| crystal | symmetry | method | remark | highest polar longitudinal frequency [cm-1] |
|---|---|---|---|---|
| PtSnSe (platinum tin selenide) | Pca21 | r²SCAN | - | 218 |
| BaCaAg2P2 | P-3m1 | r²SCAN | - | 274 |
| BBa2Cl17Zr6 | I4/m | r2SCAN and r2SCAN+rVV10 | - | 663 |
| Ba2SrMoO6 | I4/m | r²SCAN | has imaginary modes | 702 |